Computed values

r2SCAN+U predicts that NaCr₂ThO₈ (space group I4̄m2, no. 119) has a calculated minimum vertical gap between the valence and conduction bands of 0.65 eV and a calculated band gap in the presence of spin-orbit coupling of 0.57 eV.
HSE06 + SOC predicts that AlₓGa₁₋ₓP (x = 0.875)/AlₓGa₁₋ₓAs (x = 0.9375), pseudomorphic on AlAs₀.₆₂₅P₀.₃₇₅(001) has a ΔEc (second layer relative to the first layer) of 0.313 eV, a ΔEv (first layer relative to the second layer) of -0.425 eV, a calculated energy gap of the first layer of 1.98 eV and a calculated energy gap of the second layer of 1.87 eV.
r2SCAN meta-GGA gives PdAl (space group R-3) an electronic DOS at the Fermi energy of 0.21 per eV per atom.
r2SCAN meta-GGA gives YSc₂Zr (space group Amm2, no. 38) a principal component of the electric field gradient at the yttrium site of 2.96 ×10²¹ V/m², an asymmetry parameter of the electric field gradient at Y of 0.17, a principal component of the electric field gradient at the zirconium site of 4.64 ×10²¹ V/m², an asymmetry parameter of the electric field gradient at Zr of 0.95, a magnitude of e²qQ/h at the Zr site of 19.8 MHz and a highest nuclear quadrupole resonance frequency of zirconium of 5.27 MHz.